Formula  Space group  System  Theory  Remark  Result
Mg$_{2}$PdCu$_{3}$  P6$_{3}$/mmc, #194  -  r²SCAN  -  calculated density 6.51 g cm⁻³; E$_{compound}$ − E$_{competing}$ phases 59 meV atom⁻¹; cohesive energy 3.44 eV/atom; N(E$_{F}$) 0.35 per eV per atom
K$_{3}$PaSn$_{2}$S$_{6}$  C2/m, #12  Sn$_\text{Pa}$ center  r2SCAN+rVV10 with HSE06 band edges  -  trap level E$_{t}$ − E$_{v}$ (0/1−) 0.02 eV; trap depth E$_{c}$ − E$_{t}$ (0/1−) 2.04 eV
Sr$_{2}$Y$_{2}$AgAuSe$_{6}$  Amm2, #38  -  HISS  -  atomic volume 25.6 Å³/atom
LaIrO$_{3}$  Pnma, #62  holes  r2SCAN+SOC  The undoped crystal's own electrons and holes change the coefficient by 10 μV/K or more up to 10¹⁹ per cm³ at 900 K, and the second set's often at heavier doping and lower temperature too. Those values hang on the gap, and on giving electrons and holes the same relaxation time. r2SCAN usually makes a gap too narrow. HSE06 gives these bands a gap of 2.16 eV  Seebeck coefficient at room temperature and a carrier concentration of 1e+18 cm⁻³ 612 uV/K; Seebeck coefficient at room temperature and a carrier concentration of 1e+19 cm⁻³ 415 uV/K; Seebeck coefficient at room temperature and a carrier concentration of 1e+20 cm⁻³ 226 uV/K; Seebeck coefficient at room temperature and a carrier concentration of 1e+21 cm⁻³ 84 uV/K
Ag$_{2}$Nb$_{3}$AsS$_{6}$  Amm2, #38  -  r²SCAN  -  silver 4d density of states at the Fermi energy per eV per silver atom 0.25; niobium 4d density of states at the Fermi energy per eV per niobium atom 1.09; arsenic 4s density of states at the Fermi energy per eV per arsenic atom 0.027; arsenic 4p density of states at the Fermi energy per eV per arsenic atom 1.52; sulfur 3p density of states at the Fermi energy per eV per sulfur atom 0.20
LaPtInGa$_{2}$  P4/nmm, #129  -  r²SCAN  -  imaginary dielectric function ε$_{2}$ (interband only) at 0.5 eV 47; imaginary dielectric function ε$_{2}$ (interband only) at 0.75 eV 31; imaginary dielectric function ε$_{2}$ (interband only) at 1 eV 24; imaginary dielectric function ε$_{2}$ (interband only) at 1.25 eV 22; imaginary dielectric function ε$_{2}$ (interband only) at 1.5 eV 31; imaginary dielectric function ε$_{2}$ (interband only) at 2 eV 26
Li$_{4}$PoO$_{5}$  P$\bar{1}$, #2  -  r²SCAN  -  atomic volume 9.8 Å³/atom
HfPd$_{9}$Sn$_{2}$  P4/mmm, #123  -  HSE  -  elastic stiffness constant C$_{33}$ 243.6 GPa; elastic stiffness constant C$_{44}$ 84.68 GPa; Poisson's ratio from the Hill-averaged bulk and shear moduli 0.314; polycrystalline P-wave velocity 4.724 km s⁻¹; isotropic aggregate V$_{S}$ 2.462 km s⁻¹; Debye temperature (elastic) 326.1 K
Cd3ZnSe4  R3m  at 1 GPa  HSE  -  atomic volume 27.0 Å³/atom
BiScO$_{4}$  Cmmm, #65  O$_\text{i}$ center  r2SCAN with HSE06 band edges  -  unpaired-spin count for q = +2 0.00; unpaired-spin count for q = +1 1; unpaired-spin count for q = 0 0.00
Mn3In2F8  C2/m  -  r2SCAN+U+rVV10 shifted to the HSE06 gap  -  n(0) 1.71; high-frequency dielectric constant 2.91; optical constant n at 589 nm 1.77; double refraction at long wavelengths 0.094; Δn(589 nm) 0.127; Abbe number V$_{d}$ 15
Hg2GeSe4  I-4  -  r2SCAN+rVV10  without LO-TO splitting  ω$_{max}$(Γ) 279 cm⁻¹
defect chalcopyrite HgIn$_{2}$Te$_{4}$  I$\bar{4}$, #82  -  r²SCAN  -  ΔH$_{f}$ -0.41 eV/atom
TaBi$_{6}$O$_{12}$  R$\bar{3}$, #148  neutral He$_\text{i}$ center, 38-atom supercell, referenced to the pure elements  r2SCAN+SOC  doubtful: it includes the strain energy of another functional's geometry  E$_{form}$ 0.26 eV
Na3Ca2NpS6  C2/m  -  r²SCAN  -  E above hull 17 meV atom⁻¹; cohesive energy 4.30 eV/atom; calculated density 3.50 g cm⁻³
Na$_{2}$Mo$_{2}$O$_{7}$  P$\bar{1}$, #2  -  r²SCAN  -  bulk modulus B$_{0}$ 50 GPa
Zn$_{2}$Pt$_{2}$O$_{7}$  Fd$\bar{3}$m, #227  -  r²SCAN  -  μ$_{0M}$ 0.17 T; Fermi-level spin polarization -61 %
CsNpV$_{2}$O$_{8}$  C2/m, #12  -  r2SCAN+U  -  magnitude of e²qQ/h at the V site 3.38 MHz; highest ν$_{NQR}$(V) 0.651 MHz
ScAl$_{3}$N$_{4}$  Cm, #8  -  r²SCAN  -  elastic stiffness C44 81.3 GPa; elastic stiffness C55 76.6 GPa; elastic stiffness C66 97.7 GPa; elastic stiffness C15 -25.8 GPa; elastic stiffness C25 -5.7 GPa; elastic stiffness C35 -6.2 GPa
Sr$_{5}$Bi$_{3}$  P6$_{3}$/mcm, #193  -  r2SCAN+rVV10  -  V$_{zz}$ at the Bi nucleus 13.1 ×10²¹ V/m²; η$_{Q}$(Bi) 0.66; magnitude of e²qQ/h at the Bi site 134 MHz; highest ν$_{NQR}$(Bi) 21.5 MHz
CaMoO$_{3}$  P2$_{1}$/c, #14  -  r2SCAN+U  -  mean Ca Bader volume 11.4 Å³; mean Mo Bader volume 10.4 Å³; mean O Bader volume 12.7 Å³
H$_{4}$PbNCl$_{3}$  R3, #146  -  GGA-PBEsol  -  Voigt–Reuss–Hill shear modulus 6.50 GPa; Hill-averaged Young's modulus 18.14 GPa; elastic stiffness constant C$_{11}$ 35.57 GPa; elastic stiffness constant C$_{12}$ 26.18 GPa; elastic stiffness constant C$_{13}$ 23.84 GPa
TiCo2Sn  P4/mmm  +0.5% biaxial strain in the (001) plane  GGA-PBEsol  without LO-TO splitting  ω$_{max}$(Γ) 273 cm⁻¹
V$_{x}$La$_{1-x}$Pd$_{3}$ (x = 0.5)  Pm$\bar{3}$m, #221  substitutionally disordered alloy  r²SCAN  -  average magnitude of the local V spin moment (atomic spheres) 1.94 Bohr magnetons